First-principles data

With PBEsol, we obtain for Ta11Ir4 (P42/mnm) a conventional cell volume of 501.0 Å³, a number of atoms in the cell of 30 and a volume per atom of 16.70 Å³.
Calculations on Sn7Te10 (R-3m, #166) with r2SCAN+rVV10 yield a conventional cell volume (hexagonal axes, 51 atoms) of 1616 Å³ and a volume per atom of 31.69 Å³.
Calculations on Ge2Ni3PdSi2 (Pm, #6) with PET-OMat-S (machine-learned potential) yield a conventional cell volume (8 atoms) of 109.1 Å³.
With vdW-DF-C09, we obtain for OSSr2 (P4/mmm, #123) a conventional cell volume of 90.00 Å³ and a number of atoms in the cell of 4.
With PBEsol, we obtain for VZr (Pm-3m) (remark: not the ground state) a conventional cell volume of 35.52 Å³ and a number of formula units Z of 1.
Calculations on MgH2MoO5 (P-1) with PBE yield a conventional cell volume (Z = 2) of 220.2 Å³.
With r2SCAN+rVV10, we obtain for Cr2MnS6Ti (P-31m, #162) a conventional cell volume of 178.6 Å³ and a number of atoms in the cell of 10.
Calculations on AlAsGaP (Pmm2, #25) with GFN1-xTB (tight binding) yield a conventional cell volume of 88.84 Å³ and a number of atoms in the cell of 4.
With PBE, we obtain for NaNdO6Zr2 (Fm-3m, #225) a conventional cell volume (Z = 4) of 566.7 Å³ and a volume per atom of 14.17 Å³.
With r²SCAN, we obtain for Hf2N4NbZr (Pmmm, #47) a conventional cell volume of 91.94 Å³, a number of atoms in the cell of 8 and a volume per atom of 11.49 Å³.
Calculations on Ge3S2Se (P2/m, #10) with LDA yield a conventional cell volume (Z = 2) of 232.4 Å³.
Calculations on rutile-type IrO2 with PET-OMat-S (machine-learned potential) yield a conventional cell volume of 65.82 Å³, a number of formula units Z of 2 and a volume per atom of 10.97 Å³.
Calculations on HfZrRh2Sb2 (R3m) with PET-MAD-S 1.6+D3(BJ) (machine-learned potential) yield a conventional cell volume (hexagonal axes) of 365.7 Å³ and a number of atoms in the cell of 18.
With LDA, we obtain for AlB2 (P6/mmm, #191) a conventional cell volume of 24.78 Å³ and a number of atoms in the cell of 3.
With r2SCAN+U, we obtain for RbFeO2 (I-42d) a conventional cell volume (16 atoms) of 271.2 Å³.
With r²SCAN, we obtain for Ge24O72PbSi11 (P1, #1) a conventional cell volume of 1638 Å³ and a number of formula units Z of 1.
With HSE06, we obtain for BeS4Zn3 (I-42m, #121) a conventional cell volume (Z = 2) of 294.0 Å³.
Calculations on GeSi2Ti2 (Immm, #71) with r²SCAN yield a conventional cell volume (Z = 2) of 153.6 Å³.
With r²SCAN, we obtain for Ba5O6 (Cm, #8) a conventional cell volume of 444.6 Å³ and a number of atoms in the cell of 22.
Calculations on Cd5SSe5Zn (P3m1, #156) with LDA yield a conventional cell volume of 305.9 Å³, a number of atoms in the cell of 12 and a volume per atom of 25.49 Å³.
Calculations on F6Na3Rh (Fddd, #70) with r²SCAN yield a conventional cell volume (Z = 8) of 1067 Å³.
With r2SCAN-L, we obtain for Al4N2PSb (P-4m2, #115) a conventional cell volume (Z = 1) of 128.2 Å³.
With PBEsol, we obtain for YCo3 (R-3m) a conventional cell volume (hexagonal axes, 36 atoms) of 500.2 Å³ and a volume per atom of 13.89 Å³.
With PBE, we obtain for InS (Pnnm, #58) a conventional cell volume (Z = 4) of 208.9 Å³.